First-principles data

According to r2SCAN+U, K2MnW3O12 (No. 166) has a magnetisation of 0.14 T.
According to r²SCAN, Pd3Pb2Se2 (No. 166) has a nearest neighbours (Pd–Se) of 2.46 Å and a nearest neighbours (Pd–Pb) of 2.99 Å.
At the r²SCAN level, Sc5Ru4Rh (P4/mmm) shows a bulk modulus of 152 GPa.
At the r²SCAN level, Au5Sb (P-62m) shows a resistivity times mean free path along worst axis of 15.3 ×10⁻¹⁶ Ω m².